Formula  Method  Spin moment of nickel [μ_B]  lab value
rhombohedral nickel monosulfide  r²SCAN+rVV10  0.29  NiS (B8 (NiAs type), P63/mmc): ordered moment 1.5 μB (for Ni, at 0 K)